DFT results

Q: What does r²SCAN give for Pd5ZnIn4 [P4/mmm]?
A: The unit cell volume (Z = 1) is 167.3 Å³.

Task: estimate the GGA-PBEsol result for Ba2SnGeO6 [P4/mmm].
Answer: unit cell volume 130.6 Å³ and number of formula units Z 1

Task: estimate the PET-OMat-S (machine-learned potential) result for InGa3P3As [Cm].
Answer: unit cell volume 366.7 Å³, number of formula units Z 2 and volume per atom 22.92 Å³

Task: estimate the r²SCAN result for Ca2CoMoO6 [I4/m].
Answer: unit cell volume (20 atoms) 229.0 Å³

Q: What does r²SCAN+rVV10 give for Zn(N3)2 [C2]?
A: The unit cell volume is 379.1 Å³ and the number of formula units Z is 4.

Q: What does r²SCAN+U give for Na2Mn3SiO6 [P-31m]?
A: The unit cell volume is 263.3 Å³, the number of atoms in the cell is 24 and the volume per atom is 10.97 Å³.

Q: What does r²SCAN give for Ta2Ru5Co [P4/mmm]?
A: The unit cell volume (8 atoms) is 113.1 Å³ and the volume per atom is 14.13 Å³.

Q: What does r²SCAN give for Sn3Ge3SeS2Te3 [Cm]?
A: The volume of the conventional unit cell is 660.8 Å³ and the number of formula units Z is 2.

Q: What does rev-vdW-DF2 give for WMoS4 [P-6m2]?
A: The volume of the conventional unit cell (6 atoms) is 107.6 Å³.

Task: estimate the r²SCAN result for SrV3NSe4 [Pmma].
Answer: unit cell volume 730.8 Å³ and number of atoms in the cell 36

Task: estimate the r²SCANh result for Ca7Ta16PoO48 [Pm].
Answer: volume of the unit cell (72 atoms) 904.3 Å³

Q: What does r²SCAN give for yttrium orthoaluminate (YAlO3) [R-3c]?
A: The conventional cell volume (hexagonal axes) is 303.0 Å³ and the number of atoms in the cell is 30.